When AlMoV6 [Pm-3] is calculated with DFT-r2SCAN, the Im ε_inter at ħω = 0.5 eV is 143, the Im ε_inter at ħω = 0.75 eV is 102, the Im ε_inter at ħω = 1 eV is 78, the Im ε_inter at ħω = 1.25 eV is 56, the Im ε_inter at ħω = 1.5 eV is 43 and the Im ε_inter at ħω = 2 eV is 27.
We ran r2SCAN+U on CaTi2O4 [I41/a] and found that its total magnetic moment per atom is 0.00 Bohr magnetons per atom.